Calculated properties

PBEsol, quasi-harmonic to first order, at constant pressure, with the electrons' part, if any predicts that OsMo₂B₂ in Pnnm has a C_p at 300 K (PBEsol) of 101.5 J/(mol K).
PBEsol, quasi-harmonic to first order, at constant pressure, with the electrons' part, if any predicts that Hf5Si3N in P63/mcm has a C_p at 300 K (PBEsol) of 203.4 J/(mol K).
PBEsol, quasi-harmonic to first order, at constant pressure gives IrTh₂Ge₂ in C2/m a C_p at 300 K (PBEsol) of 124.5 J/(mol K).
PBEsol, quasi-harmonic to first order, at constant pressure, with the electrons' part, if any predicts that K₂P₃ in Fmmm has a C_p at 300 K (PBEsol) of 119.5 J/(mol K).
PBEsol, quasi-harmonic to first order, at constant pressure, with the electrons' part, if any predicts that SrLu₂O₄ (strontium lutetium oxide) in Cmcm has a C_p at 300 K (PBEsol) of 149.1 J/(mol K).
PBEsol, quasi-harmonic to first order, at constant pressure predicts that AlHoSmLi in F-43m has a C_p at 300 K (PBEsol) of 96.8 J/(mol K).
PBEsol, quasi-harmonic to first order, at constant pressure, with the electrons' part, if any gives purple plague (AuAl₂) in Fm-3m a C_p at 300 K (PBEsol) of 70.2 J/(mol K).
PBEsol, quasi-harmonic to first order, at constant pressure, with the electrons' part, if any predicts that CuF₃ (copper(III) fluoride) in R-3c has a C_p at 300 K (PBEsol) of 85.6 J/(mol K).
PBEsol, quasi-harmonic to first order, at constant pressure, with the electrons' part, if any predicts that Cs2NaRhF6 in Fm-3m has a C_p at 300 K (PBEsol) of 233 J/(mol K).
PBEsol, quasi-harmonic to first order, at constant pressure, with the electrons' part, if any predicts that Cu₄NaP₂ in P4₂/mnm has a C_p at 300 K (PBEsol) of 166.6 J/(mol K).
PBEsol, quasi-harmonic to first order, at constant pressure, with the electrons' part, if any predicts that MoP₂ (molybdenum diphosphide) in Cmc2₁ has a C_p at 300 K (PBEsol) of 63.0 J/(mol K).
PBEsol, quasi-harmonic to first order, at constant pressure, with the electrons' part, if any gives SrOsSi3 in I4mm a C_p at 300 K (PBEsol) of 116.5 J/(mol K).